{"compound": "Cu on BeTe(001)", "method": "r²SCAN with HSE06 band edges", "remark": "this method failed a lab check: a barrier's change between two contacts on one III–V crystal; this method failed a lab check: a barrier's change between two nitrides or other such compounds on Si or Ge", "Schottky barrier to the conduction band [eV]": 1.77, "Schottky barrier to the valence band [eV]": 0.641}
{"compound": "Ca2AlNbO6", "space_group": "P21/c", "method": "r²SCAN", "electronic contribution to the dielectric constant": 4.24, "lattice contribution to the static dielectric constant": 19.3, "refraction index": 2.06, "birefringence Δn": 0.016, "below-bandgap Fresnel reflectance": 0.120, "electronic part of the polarisability (αel) [Å³ per formula unit]": 13.7}
{"compound": "freieslebenite (AgPbSbS3)", "method": "r²SCAN", "electron DOS effective mass [m₀]": 0.81, "conduction band effective density of states Nc at 300 K [cm^-3]": 1.8e+19, "energy separation between the two lowest conduction bands [eV]": 0.17, "effective hole mass [m₀]": 1.4, "density-of-states mass md* for holes [m₀]": 2.7, "effective valence band density of states (300 K) [cm^-3]": 1.1e+20}
{"compound": "Mg14ZnFeO16", "space_group": "Pmmm", "method": "r²SCAN+U", "mean on-site interatomic force constant (IFC) for Mg [N/m]": 186, "mean on-site interatomic force constant (IFC) for Zn [N/m]": 163, "mean on-site interatomic force constant (IFC) for Fe [N/m]": 196, "mean on-site interatomic force constant (IFC) for O [N/m]": 191}
{"compound": "zinc-blende manganese selenide", "method": "r²SCAN", "elastic stiffness constant C11 [GPa]": 64.5, "elastic stiffness constant C12 [GPa]": 45.7, "elastic stiffness constant C44 [GPa]": 20.4}
{"compound": "orthorhombic BaBiO2Cl", "space_group": "Cmcm", "system": "temp. 300 K", "method": "r²SCAN", "lattice thermal conductivity along the a axis [W/(m·K)]": 3.5, "lattice thermal conductivity along the b axis [W/(m·K)]": 1.2, "lattice thermal conductivity along the c axis [W/(m·K)]": 6.4}
{"compound": "monoclinic TlSmW2O8", "space_group": "C2/c", "method": "r²SCAN", "remark": "4f levels left out", "computed Eg^dir [eV]": 3.80, "computed band gap with SOC [eV]": 3.65, "computed direct band gap with SOC [eV]": 3.74}
{"compound": "LaCu2O4", "space_group": "C2/c", "method": "a study of an altermagnet's splitting in HSE06 (with r²SCAN's k-mesh correction)", "remark": "from a coarse k-mesh", "mean AM spin splitting at the HSE06 level [eV]": 0.035}
{"compound": "RuO4", "space_group": "C2/c", "method": "G0W0+BSE", "lowest bright exciton energy [eV]": 3.767}
{"compound": "Cr4AsP", "space_group": "P4/nmm", "system": "2 + 2 superlattice", "method": "r²SCAN", "remark": "not the ground state; doubtful", "cell volume per atom [Å³/atom]": 15.7}
{"compound": "B1 indium arsenide", "method": "r²SCAN", "superconducting gap parameter Δ [meV]": 1.4, "spread in the pairing gap Δ [%]": 57, "superconducting London penetration depth [nm]": 42, "SC coherence length (ξ) [nm]": 61, "γ (with electron-phonon mass enhancement) [mJ/(K² mol of formula units)]": 5.6, "DOS at EF summed over both spin channels [per eV per atom]": 0.56}
{"compound": "tetragonal CaLa2YRu", "space_group": "P4/mmm", "method": "GGA-PBEsol", "cell volume per atom [Å³/atom]": 33.3}
{"compound": "tetragonal LiAuIn2Te4", "space_group": "I-42m", "method": "r²SCAN+rVV10", "⟨V_Bader⟩(Li) [Å³]": 3.9, "⟨V_Bader⟩(Au) [Å³]": 29.8, "⟨V_Bader⟩(In) [Å³]": 24.7, "⟨V_Bader⟩(Te) [Å³]": 44.1}
{"compound": "tetragonal HfAg2", "space_group": "I4/mmm", "method": "r²SCAN", "Hf spin moment magnitude (with SOC) [μ_B]": 0.19, "total spin moment (SOC included) [μB per formula unit]": 0.34}
{"compound": "monoclinic MgCdZn3SSe4", "space_group": "Cm", "method": "MACE-MPA-0 (machine-learned potential)", "polycrystalline shear wave velocity [km/s]": 2.149, "Debye temperature ΘD from the average sound velocity [K]": 245.6}
{"compound": "rhombohedral Li2AgAsI6", "space_group": "R-3", "system": "pressurized to 4 GPa", "method": "r²SCAN", "cell volume per atom [Å³/atom]": 28.1}
{"compound": "triclinic C28H32Cl2MnN8O2", "space_group": "P-1", "method": "r²SCAN+rVV10", "minimum hydrogen–oxygen bond distance d_min [Å]": 0.99, "minimum hydrogen–carbon bond distance d_min [Å]": 1.08, "minimum nitrogen–carbon bond distance d_min [Å]": 1.33, "shortest C–C distance [Å]": 1.36, "minimum hydrogen–chlorine bond distance d_min [Å]": 2.12, "minimum nitrogen–manganese bond distance d_min [Å]": 2.22}
{"compound": "hexagonal Sc2RuZn3", "space_group": "P6_3/mmc", "method": "r²SCAN", "imaginary part of the interband dielectric function at 0.5 eV": 77, "imaginary part of the interband dielectric function at 0.75 eV": 45, "imaginary part of the interband dielectric function at 1 eV": 31, "imaginary part of the interband dielectric function at 1.25 eV": 25, "imaginary part of the interband dielectric function at 1.5 eV": 21, "imaginary part of the interband dielectric function at 2 eV": 22}
{"compound": "amorphous Si-N-O (40 at.% N and 20 at.% O, balance Si)", "system": "Ge(Si), site-averaged, EF at the VBM, chemical potentials referenced to elemental Ge and Si", "method": "r²SCAN", "remark": "the same calculation in HSE06 failed its lab check in oxides; a learned potential made the glass", "formation energy of the defect with charge +1 [eV]": 3.15, "formation energy of the defect with charge 0 [eV]": 3.06, "formation energy of the defect with charge -1 [eV]": 6.23, "formation energy of the defect with charge -2 [eV]": 8.46}
{"compound": "triclinic ScWO4", "space_group": "P-1", "method": "r²SCAN", "density ρ [g/cc]": 7.06, "decomposition energy (negative if stable) [meV/atom]": 37, "cohesive energy per atom [eV/atom]": 6.79}
{"compound": "rhombohedral In12Ga7Sn", "space_group": "R-3", "method": "r²SCAN", "In 5s PDOS per atom integrated over occupied states": 1.2, "occupied In 5s band center relative to the Fermi level [eV]": -4.58, "In 5p PDOS per atom integrated over occupied states": 1.7, "occupied In 5p band center relative to the Fermi level [eV]": -3.91, "Ga 4s PDOS per atom integrated over occupied states": 1.3, "occupied Ga 4s band center relative to the Fermi level [eV]": -5.38}
{"compound": "orthorhombic ZnNi2V2O8", "space_group": "Cmce", "method": "r²SCAN", "directionally averaged hole effective mass (harmonic mean) [m₀]": 1.824, "maximum zone-centre vibrational frequency of the computational cell [cm^-1]": 887.5, "highest spin moment of any atom [μ_B]": 1.645, "mixing energy relative to Zn3V2O8 and Ni3V2O8 in the Cmce structure [meV/atom]": 1.133}
{"compound": "Ti5ZnSn2", "space_group": "I4/mmm", "method": "r²SCAN", "D(E) averaged from about 0.2 eV below to about 0.2 eV above EF [states/eV per atom]": 1.001}
{"compound": "orthorhombic ZnFeSiO4", "space_group": "Cmcm", "method": "r²SCAN+U", "electron band mass [m₀]": 0.38}